Simulation summary

Compound, Symmetry, Functional, Result
Ba2NiRhGa6, R-3m, r2SCAN, number of 5p electrons per barium atom in filled states 5.9; band center ε_5p − EF of occupied Ba states -13.84 eV; number of 3d electrons per nickel atom in filled states 8.9; band center ε_3d − EF of occupied Ni states -2.21 eV; number of 4d electrons per rhodium atom in filled states 8.4; band center ε_4d − EF of occupied Rh states -3.01 eV
CoFeTa4O12, Cmmm, r2SCAN+U, number of 3d electrons per cobalt atom in filled states 7.1; occupied Co 3d band center relative to the valence band maximum -3.39 eV; number of 3d electrons per iron atom in filled states 6.1; occupied Fe 3d band center relative to the valence band maximum -3.30 eV; number of 5d electrons per tantalum atom in filled states 2.3; occupied Ta 5d band center relative to the valence band maximum -5.41 eV
Cs2AgAu, "Amm2, No. 38", r2SCAN, number of 5p electrons per cesium atom in filled states 6.0; band center ε_5p − EF of occupied Cs states -10.20 eV; number of 4d electrons per silver atom in filled states 9.9; band center ε_4d − EF of occupied Ag states -4.27 eV; number of 5d electrons per gold atom in filled states 9.9; band center ε_5d − EF of occupied Au states -3.66 eV
YBiTe, "P4/nmm, No. 129", r2SCAN+rVV10, number of 4d electrons per yttrium atom in filled states 2.0; number of 6s electrons per bismuth atom in filled states 1.8; band center ε_6s − EF of occupied Bi states -10.82 eV; number of 6p electrons per bismuth atom in filled states 3.3; band center ε_6p − EF of occupied Bi states -2.66 eV; number of 5s electrons per tellurium atom in filled states 1.7
Sr2NiPtIn4, "Amm2, No. 38", r2SCAN, number of 5p electrons per indium atom in filled states 2.4; band center ε_5p − EF of occupied In states -2.64 eV
C12H10N2S2, "P21, No. 4", r2SCAN+rVV10, number of 2p electrons per carbon atom in filled states 2.8; occupied C 2p band center relative to the valence band maximum -4.97 eV; number of 1s electrons per hydrogen atom in filled states 0.7; occupied H 1s band center relative to the valence band maximum -5.92 eV; number of 2p electrons per nitrogen atom in filled states 3.6; occupied N 2p band center relative to the valence band maximum -3.24 eV
K6Br5Cl, "C2/m, No. 12", r2SCAN+rVV10, number of 3p electrons per potassium atom in filled states 6.0; occupied K 3p band center relative to the valence band maximum -11.38 eV; number of 4p electrons per bromine atom in filled states 5.8; occupied Br 4p band center relative to the valence band maximum -0.47 eV; number of 3p electrons per chlorine atom in filled states 5.8; occupied Cl 3p band center relative to the valence band maximum -0.90 eV
MgAgCd2, "Pmmn, No. 59", r2SCAN, number of 4d electrons per silver atom in filled states 9.9; band center ε_4d − EF of occupied Ag states -5.31 eV; number of 4d electrons per cadmium atom in filled states 10; band center ε_4d − EF of occupied Cd states -9.48 eV
Tl2PtU3O12, "R-3m, No. 166", r2SCAN, number of 6d electrons per uranium atom in filled states 1.7; occupied U 6d band center relative to the valence band maximum -3.87 eV; number of 5f electrons per uranium atom in filled states 2.4; occupied U 5f band center relative to the valence band maximum -2.47 eV; number of 2p electrons per oxygen atom in filled states 4.5; occupied O 2p band center relative to the valence band maximum -2.79 eV
Sn5S2Br6, "C2/m, No. 12", r2SCAN+rVV10, number of 5s electrons per tin atom in filled states 1.9; occupied Sn 5s band center relative to the valence band maximum -5.25 eV; number of 5p electrons per tin atom in filled states 1.5; number of 3p electrons per sulfur atom in filled states 4.6; occupied S 3p band center relative to the valence band maximum -3.01 eV; number of 4p electrons per bromine atom in filled states 5.4
NiCuAu4, "C2/m, No. 12", r2SCAN, number of 3d electrons per nickel atom in filled states 8.9; band center ε_3d − EF of occupied Ni states -1.34 eV; number of 3d electrons per copper atom in filled states 9.8; band center ε_3d − EF of occupied Cu states -2.38 eV; number of 5d electrons per gold atom in filled states 9.7; band center ε_5d − EF of occupied Au states -4.58 eV
KPdPaSe3, "Cmcm, No. 63", r2SCAN+rVV10, number of 3p electrons per potassium atom in filled states 6.0; occupied K 3p band center relative to the valence band maximum -14.22 eV; number of 4d electrons per palladium atom in filled states 9.2; occupied Pd 4d band center relative to the valence band maximum -2.44 eV; number of 6d electrons per protactinium atom in filled states 2.8; number of 5f electrons per protactinium atom in filled states 1.7
Sn2(OH)2Cl6·5H2O, C2/c, r2SCAN+rVV10, number of 5s electrons per tin atom in filled states 0.9; occupied Sn 5s band center relative to the valence band maximum -7.30 eV; number of 5p electrons per tin atom in filled states 1.0; occupied Sn 5p band center relative to the valence band maximum -3.35 eV; number of 2p electrons per oxygen atom in filled states 5.0; occupied O 2p band center relative to the valence band maximum -3.68 eV
Y2Rh2In, "C2/c, No. 15", r2SCAN, number of 5p electrons per indium atom in filled states 2.3; band center ε_5p − EF of occupied In states -2.63 eV
Mn2FeSnO6, "P1, No. 1", r2SCAN+U, number of 3d electrons per manganese atom in filled states 5.0; occupied Mn 3d band center relative to the valence band maximum -3.64 eV; number of 3d electrons per iron atom in filled states 5.7; occupied Fe 3d band center relative to the valence band maximum -6.86 eV; number of 5s electrons per tin atom in filled states 0.6; occupied Sn 5s band center relative to the valence band maximum -8.09 eV
Y2RhIrGa2, Pmc21, r2SCAN, number of 4d electrons per yttrium atom in filled states 2.0; band center ε_4d − EF of occupied Y states -2.46 eV; number of 4d electrons per rhodium atom in filled states 8.4; band center ε_4d − EF of occupied Rh states -2.42 eV; number of 5d electrons per iridium atom in filled states 8.1; band center ε_5d − EF of occupied Ir states -2.62 eV